DFT results

compound, symmetry, case, functional, remark, result
Mn2ZrGe2, -, "thin film exposing the (100) face, roughly 8 angstroms thick, using the ordered phase's crystallographic axes", PBEsol, -, density of states within about 0.2 eV of the Fermi energy 0.811 states/eV per atom; electron spin polarization in an energy window around E_F 1.03 %; maximum local spin moment 2.866 μB
ordered ZnTe0.5Se0.5, No. 122, "Te-on-Zn antisite defect, at the defect's most favorable μ limit", r2SCAN+rVV10 with HSE06 band edges, -, defect formation energy of the +2 charge state for E_F at the valence band edge 1.20 eV; defect formation energy of the +1 charge state for E_F at the valence band edge 1.41 eV; defect formation energy of the 0 charge state for E_F at the valence band edge 2.17 eV; defect formation energy of the -1 charge state for E_F at the valence band edge 3.69 eV; defect formation energy of the -2 charge state for E_F at the valence band edge 5.48 eV
HfPt2Se5Te, No. 8, -, BEEF-vdW, -, hole eff. mass (directional harmonic avg.) 0.692 m_e
Ta4Au, No. 69, biaxially strained by -1% in the (010) plane, EAM (force field), doubtful: it relaxed to a cell whose proportions differ from the given one's by over 8%, lowest Γ-point phonon frequency excluding acoustic modes (imaginary reported as negative) 27.91 1/cm
W2Rh3Zn, No. 123, -, MS2, -, density of states within about 0.2 eV of the Fermi energy 0.487 states/eV per atom
TbB3O6, P1, -, r2SCAN, -, ρ_calc 4.20 g cm⁻³
Ta3In, No. 65, -, HSE06, -, density of states within about 0.2 eV of the Fermi energy 0.655 states/eV per atom; average v_F 4.887 10⁵ m/s
K2CdSiTe4, I-42m, -, r2SCAN, without LO-TO splitting, highest phonon wavenumber at q = 0 (without LO–TO splitting) 342 1/cm
SrGa4Al3, No. 123, -, r2SCAN, -, λ at the reflectance dip 440 nm; reflectance at the local minimum of the reflection spectrum 64 %
β-trisilicon tetranitride, -, "diffusion of interstitial Br, q = -1", RPA+ on r2SCAN's orbitals, "In this method r2SCAN's two structures are level within 0.03 eV, so they probably aren't its own minimum and saddle, and its own barrier may be higher; this method missed its lab check", activation energy for migration along [0 0 1] 0.01 eV
Tl3PbCl5, No. 76, -, r2SCAN+rVV10, without LO-TO splitting, highest phonon wavenumber at q = 0 (without LO–TO splitting) 198 1/cm
LuAuSi, No. 187, -, r2SCAN, -, elastic constant C11 242 GPa; elastic constant C12 102 GPa; elastic constant C13 68.3 GPa; elastic constant C33 140 GPa; elastic constant C44 80.9 GPa
Ba2Au5Ge, No. 44, -, r2SCAN, -, volume per atom 27.5 Å3/atom
NbBO4, I41/amd, -, r2SCAN, -, degree of elongation of the equilibrium particle shape 1; flatness of the Wulff construction 1.56; Wulff-shape surface energy Σγ_hkl A_hkl/ΣA_hkl 0.959 J/m2; formation energy at a particle size of 5 nm -2.724 eV atom⁻¹; Wulff shape sphericity Ψ 0.86
Ca3MnNb3N8, No. 166, -, r2SCAN, -, magnitude of the Mn quadrupole coupling constant 15.8 MHz; highest zero-field quadrupole resonance frequency of the Mn nuclei 4.73 MHz; Nb-site V_zz -3.87 ×10²¹ V/m²; EFG asymmetry (Nb) 0.45; magnitude of the Nb quadrupole coupling constant 29.9 MHz; highest zero-field quadrupole resonance frequency of the Nb nuclei 4.90 MHz
NiCuIn4, No. 123, -, LDA, without LO-TO splitting, highest phonon wavenumber at q = 0 (without LO–TO splitting) 208 1/cm